First-principles data

[HSE06 hybrid DFT] Al2 Ru3 Ti1 (P-3m1) (remark: doubtful: it includes the strain energy of another functional's geometry): ΔH_mix relative to RuAl (Pm-3m) and RuTi (Pm-3m) = -58.53 meV per atom